Simulation summary

r2SCAN+U predicts that LiMn(SO4)(OH) (P21/c) has a r.m.s. amplitude of vibration of lithium parallel to the a axis at 298 K of 0.132 Å, a r.m.s. amplitude of vibration of lithium parallel to the b axis at 298 K of 0.116 Å, a root mean square atomic displacement (Li, ∥ c, 298 K) of 0.135 Å, a r.m.s. amplitude of vibration of manganese parallel to the a axis at 298 K of 0.105 Å, a r.m.s. amplitude of vibration of manganese parallel to the b axis at 298 K of 0.091 Å and a root mean square atomic displacement (Mn, ∥ c, 298 K) of 0.090 Å.
DFT-r2SCAN predicts that Y8NiCu2 (C2/m) has a C44 of 32.1 GPa, a C55 of 11.1 GPa, a C66 of 33.5 GPa, a C15 of 0.6 GPa, a C25 of 0.7 GPa and a C35 of -7.0 GPa.